{"compound": "Ni2AuAl(110) surface", "space_group": "P4/mmm, #123", "method": "DFT-r2SCAN", "remark": "on (110), O next to Al, H to Al and Ni", "barrier to splitting adsorbed H2O in r2SCAN [eV]": 0.46, "transition-state energy for splitting H2O in r2SCAN [eV]": -0.111}
{"compound": "NiIr7(111) surface", "space_group": "Fm-3m, #225", "method": "DFT-r2SCAN", "remark": "on the NiIr3 side of (111), next to Ir", "barrier to splitting adsorbed H2O in r2SCAN [eV]": 0.78, "barrier to splitting gaseous H2O in r2SCAN [eV]": 0.32, "energy of H2O's fragments side by side in r2SCAN [eV]": -0.25, "transition-state energy for splitting H2O in r2SCAN [eV]": 0.32}
{"compound": "Ta5Rh(001) surface", "space_group": "C2/m, #12", "method": "DFT-r2SCAN", "remark": "on the Ta side of (001), next to Ta", "barrier to splitting adsorbed H2O in r2SCAN [eV]": 0.27, "energy of H2O's fragments side by side in r2SCAN [eV]": -2.86, "transition-state energy for splitting H2O in r2SCAN [eV]": -0.76}
{"compound": "NpRuGa2", "space_group": "P21/m", "system": "(120) surface", "method": "DFT-r2SCAN", "remark": "on (120), O next to Np, H to Np and Ru", "barrier to splitting adsorbed H2O in r2SCAN [eV]": 0.51, "energy of H2O's fragments side by side in r2SCAN [eV]": -1.41, "transition-state energy for splitting H2O in r2SCAN [eV]": -0.344}
{"compound": "Hf4TiN4(001) surface", "space_group": "I4/m, #87", "method": "DFT-r2SCAN", "remark": "on (001), O next to Hf, H to Hf and N", "barrier to splitting adsorbed H2O in r2SCAN [eV]": 0.59, "transition-state energy for splitting H2O in r2SCAN [eV]": -0.199}